Within r2SCAN+U, the (010) surface of Gd4Mo4O11 (space group Pbam) (ending in Gd over Gd and 4 O) is found to have a local magnetic moment of the topmost Gd atoms of 6.74 μB and a local magnetic moment of the topmost Mo atoms of 1.27 μB.
Within r2SCAN, La<sub>2</sub>Pd<sub>3</sub>Si (space group Pmm2) is found to have a lightness (L*) of 76, a CIELAB a* of 5, a b* coordinate in CIELAB colour space of 3 and a C*<sub>ab</sub> of 6.
Within phonons at Γ and the response to a field (r2SCAN), CsSnAs (space group P6<sub>3</sub>mc) (temperature: 600, bands: hse06, carriers: holes, doping: 19) is found to have a static dielectric constant used in AMSET of 12.0 and a ħω_po of 14 meV.
A two-dimensional crystal of Te<sub>2</sub>As<sub>2</sub>S (two monolayers in the same orientation, tellurium above arsenic) was studied in PET-MAD-S 1.6+D3(BJ) (machine-learned potential), where its binding energy per unit area between the two layers equals 0.346 J/m².
Within r2SCAN, PdPt<sub>2</sub>Zn<sub>4</sub> (space group I4/mmm) is found to have an ε<sub>2</sub>^inter(3 eV) of 9.7 and an ε<sub>2</sub>^inter(5 eV) of 5.6.
Within r2SCAN+SOC, Y2FeAl3 (space group P63/mmc) is found to have an Y orbital magnetic moment (spin quantization axis along a) of 0.000 μB.
Ca<sub>2</sub>PtIn<sub>6</sub> (space group P-3m1) was studied in r2SCAN, where its nearest-neighbour Pt–In distance equals 2.75 Å and its nearest-neighbour Ca–In distance equals 3.37 Å.
Within r2SCAN, ZnGa<sub>2</sub>Se<sub>3</sub>S (space group P1) (remark: signs depend on the cell's orientation) is found to have a piezoelectric stress coefficient e<sub>11</sub> of -0.01 C/m2, a piezoelectric stress coefficient e<sub>12</sub> of -0.01 C/m2, a piezoelectric stress coefficient e<sub>13</sub> of 0.00 C/m2, a piezoelectric stress coefficient e<sub>14</sub> of -0.06 C/m2, a piezoelectric stress coefficient e<sub>15</sub> of -0.04 C/m2 and a piezoelectric stress coefficient e<sub>16</sub> of 0.00 C/m2.
Within r2SCAN, W<sub>3</sub>Ru<sub>3</sub>Cd (space group Cm) is found to have an E<sub>form</sub> of 0.04 eV atom⁻¹.
BaCu<sub>4</sub>As<sub>2</sub> (space group R-3m) was studied in r2SCAN (remark: has imaginary modes; without LO-TO splitting), where its maximum zone-center phonon frequency (no LO-TO splitting) equals 201 1/cm.
Within HSE06+SOC, holes in AgCuCdSiSe4 (space group I-4) is found to have a thermoelectric power (TEP) at 600 K with doping of 1e+18 per cubic centimetre of 657 uV/K, a thermoelectric power (TEP) at 600 K with doping of 1e+19 per cubic centimetre of 461 uV/K, a thermoelectric power (TEP) at 600 K with doping of 1e+20 per cubic centimetre of 278 uV/K and a thermoelectric power (TEP) at 600 K with doping of 1e+21 per cubic centimetre of 138 uV/K.
Within r2SCAN+SOC, free holes in RhAsS (space group Pca2<sub>1</sub>) (remark: The undoped crystal's own electrons and holes change the coefficient by 10 μV/K or more up to 10¹⁸ per cm³ at 900 K, and the second set's often at heavier doping and lower temperature too. Those values hang on the gap, and on giving electrons and holes the same relaxation time. r2SCAN usually makes a gap too narrow. HSE06 gives these bands a gap of 1.83 eV) is found to have a peak thermoelectric power factor per relaxation time at room temperature of 25 ×10¹⁰ W/(m K² s), a peak thermoelectric power factor per relaxation time at 600 K of 63 ×10¹⁰ W/(m K² s) and a peak thermoelectric power factor per relaxation time at 900 K of 92 ×10¹⁰ W/(m K² s).